Computed values

Task: estimate the r2SCAN result for WZn$_{2}$SrN$_{4}$ [No. 121] (T/K = 600).
Answer: upper cut-off frequency enclosing 50% of the integrated spectral thermal conductivity κ(ω) for 100 nm grains 70 1/cm and upper cut-off frequency enclosing 90% of the integrated spectral thermal conductivity κ(ω) for 100 nm grains 162 1/cm

Task: estimate the r2SCAN result for VTiO$_{4}$ [No. 84] (remark: the magnetic order is undecided).
Answer: largest atomic magnetic moment 0.84 μ_B, J$_{s}$ 0.16 T and min(E$_{non}$-FM) − E$_{FM}$ 0.0 meV per magnetic atom

Task: estimate the PBEsol result for V$_{2}$CGe MAX phase (+3.38% shear deformation between [1-100] and [11-20]).
Answer: electron-phonon mass enhancement parameter λ 0.424 and electron MFP at 300 K 5.070 nm

Q: What does r2SCAN give for Rh$_{5}$Mg$_{6}$ [No. 71]?
A: The formation energy from the elements is -0.42 eV/atom.

Task: estimate the r2SCAN + SOC result for pyrochlore Pt$_{2}$Nd$_{2}$O$_{7}$ (remark: The undoped crystal's own electrons and holes change the coefficient by 10 μV/K or more up to 10¹⁸ per cm³ at 900 K, and the second set's often at heavier doping and lower temperature too. Those values hang on the gap, and on giving electrons and holes the same relaxation time. r2SCAN usually makes a gap too narrow. In the DFT code and without spin-orbit coupling, HSE06 gives these bands a gap of 2.67 eV; The holes are so heavy that they may hop rather than move in bands, which the calculation assumes).
Answer: S$_{undoped}$(900 K) -617 μV/K

Q: What does r2SCAN give for the 99Ru Mössbauer spectrum of RuNi$_{4}$Mo [No. 63]?
A: The Ru isomer shift relative to Ru metal is -0.01 mm/s, the Ru Mössbauer quadrupole coupling constant e²qQ is 0.17 mm/s, the EFG V$_{zz}$ (Ru) is 2.21 ×10²¹ V/m² and the Ru quadrupolar asymmetry parameter η$_{Q}$ is 0.54.

Task: estimate the r2SCAN result for PuLiOSe [No. 129].
Answer: Pu magnetic moment 4.37 μ_B and O magnetic moment -0.04 μ_B

Q: What does PBEsol+DMFT give for PtCuSr$_{3}$O$_{6}$ [No. 15] (remark: not the ground state)?
A: The largest persistent d-electron local moment in the paramagnet is 0.857 μ_B and the largest instantaneous d-shell moment m$_{inst}$ is 0.944 μ_B.

Q: What does HSE06 give for Mg on Sc's site in Y3ScO6 [Ia-3]?
A: The charge-state transition level (+1/-1) referenced to the VBM is 0.79 eV and the charge-state transition level (+1/-1) under the CBM is 4.58 eV.

Task: estimate the r2SCAN result for AgCuY$_{2}$ [No. 38].
Answer: lowest zone-centre optic mode frequency (negative when imaginary) 97.52 1/cm

Task: estimate the r2SCAN+rVV10 result for a F-43m GaP(100)/F-43m ZnS(100) stack, coincidence cell 2.
Answer: distance between the closest film and substrate atoms 2.30 Å

Q: What does r2SCAN+DMFT at 600 K with a fixed double counting, paramagnetic give for Al$_{2}$RhFe [No. 164]?
A: The DMFT spectral gap in the paramagnetic state is 0.0 eV, the max. local √⟨m_z²⟩ (DMFT) is 2.22 μ_B and the maximum persistent local magnetic moment along one axis in the paramagnetic state (DMFT) is 1.60 μ_B.

Q: What does AM05 give for K2In [P6/mmm] (remark: without LO-TO splitting)?
A: The highest phonon wavenumber at q = 0 (without LO–TO splitting) is 120 1/cm.

Q: What does r2SCAN give for TcSnO$_{4}$ [No. 109]?
A: The maximum altermagnetic splitting ΔE$_{max}$ is 0.66 eV, the avg. altermagnetic splitting ΔE$_{avg}$ is 0.137 eV and the stabilization energy of the best altermagnetic state over the best non-altermagnetic state is 21.3 meV per magnetic atom.

Task: estimate the r2SCAN result for GaTlCl$_{3}$F$_{3}$ [No. 1].
Answer: crystal density 4.753 g/cc, mean nearest-neighbour (NN) spacing 2.129 Å, lattice parameter a 5.446 Å, unit-cell parameter b 5.901 Å, unit-cell edge length c 6.024 Å and average F nearest-neighbor distance 1.855 Å

Q: What does PBEsol give for a neutral Rb vacancy (12-fold site) in Rb5H3Cl2 [C2/m] (30-atom cell, from the pure elements)?
A: The energy of formation is 2.75 eV.

Q: What does r2SCAN give for Ba2Ag3AuZn4 [P-4m2]?
A: The 5p orbital population per Ba atom (occupied states) is 6.0, the barycentre of the filled part of the Ba 5p band referenced to the Fermi energy is -13.86 eV, the 4d orbital population per Ag atom (occupied states) is 9.9, the barycentre of the filled part of the Ag 4d band referenced to the Fermi energy is -5.11 eV, the 5d orbital population per Au atom (occupied states) is 9.8 and the barycentre of the filled part of the Au 5d band referenced to the Fermi energy is -4.65 eV.

Q: What does HSE06 give for magnesium thioindate [No. 121]?
A: The calculated band-gap energy is 2.79 eV.

Task: estimate the r2SCAN result for Zr$_{5}$GaS$_{8}$ [No. 12].
Answer: 4s-projected local density of states at the Fermi level per eV per gallium atom 0.019, 4p-projected local density of states at the Fermi level per eV per gallium atom 0.52, 4d-projected local density of states at the Fermi level per eV per zirconium atom 1.17 and 3p-projected local density of states at the Fermi level per eV per sulfur atom 0.11

Q: What does GW (G0W0@r2SCAN) give for Sr2Ti6O13 [C2/m]?
A: The Z(VBM) is 0.62 and the quasiparticle renormalization factor Z at the CBM is 0.67.

Task: estimate the r2SCAN+D3 result for a-Ge$_{35}$Te$_{31.9}$S$_{26.1}$Sb$_{7}$ (remark: a learned potential made the glass).
Answer: calculated band gap (tail states excluded) 1.215 eV

Task: estimate the r2SCAN+rVV10 result for CaSb$_{2}$O$_{4}$ [No. 12].
Answer: V/N 16.4 A^3/atom

Task: estimate the r2SCAN result for GaPtY [No. 62].
Answer: reflectivity at 450 nm 42 %, reflectivity at 550 nm 47 %, reflectivity at 633 nm 52 % and reflectivity at 650 nm 52 %

Task: estimate the r2SCAN result for RuCrVGe [No. 216].
Answer: reflectivity at 450 nm 61 %, reflectivity at 550 nm 54 %, reflectivity at 633 nm 53 % and reflectivity at 650 nm 51 %

Q: What does r2SCAN+rVV10 give for a Fm-3m Cu(111)/I4/mmm In(101) stack?
A: The work of separation W$_{sep}$ is 2.06 J/m², the shortest nearest-neighbor distance across the interface is 2.57 Å and the contact potential V$_{c}$ is 0.96 eV.

Task: estimate the r2SCAN + SOC result for RhLi$_{3}$H$_{4}$ [No. 63] (remark: The undoped crystal's own electrons and holes change the coefficient by 10 μV/K or more up to 10¹⁹ per cm³ at 600 K and up to 10²⁰ at 900 K, and the second set's often at heavier doping and lower temperature too. Those values, of which some even have their sign reversed, hang on the gap, and on giving electrons and holes the same relaxation time. r2SCAN usually makes a gap too narrow. HSE06 gives these bands a gap of 1.00 eV).
Answer: undoped thermopower at 300 K with ∇T along c -742 μV/K, undoped thermopower at 600 K with ∇T along c -400 μV/K and undoped thermopower at 900 K with ∇T along c -316 μV/K

Q: What does r2SCAN give for GaCaB$_{3}$O$_{7}$ [No. 67]?
A: The elastic modulus c$_{44}$ is 106 GPa, the elastic modulus c$_{55}$ is 90.3 GPa and the elastic modulus c$_{66}$ is 96.0 GPa.

Q: What does r2SCAN+rVV10 give for In$_{5}$P$_{3}$S$_{3}$ [No. 25]?
A: The net spin moment is 0.00 μB/atom.

Q: What does r2SCAN give for ScLi$_{5}$O$_{4}$ [No. 10]?
A: The formation energy from the elements is -2.46 eV/atom.

Q: What does r2SCAN+rVV10 give for the (101) surface of ScHg2Sn [P4/mmm]?
A: The WF is 4.46 eV.

Q: What does PBEsol give for chalcopyrite silver selenogallate?
A: The lowest zone-centre optic mode frequency (negative when imaginary) is 26.05 1/cm, the orientation-averaged phonon thermal conductivity at 300 K is 1.295 W/m·K, the κ$_{L}$ (⊥ c, 300 K) is 1.343 W/m·K, the c-axis lattice thermal conductivity at 300 K is 1.198 W/m·K and the isotopically pure lattice thermal conductivity κ$_{pure}$ at 300 K, averaged over x, y and z is 1.300 W/m·K.
In the lab, AgGaSe2 (I-42d) shows a thermal conductivity of 0.011 W/(cm K) (chalcopyrite, single crystal), a thermal conductivity of 1.1 W/(m K) (single crystal, in the basal plane) and a thermal conductivity of 1 W/(m K) (single crystal, along c).

Q: What does r2SCAN give for YScAgGa [F-43m]?
A: The reflection dip wavelength λ$_{dip}$ is 400 nm and the R at the reflectance dip is 41 %.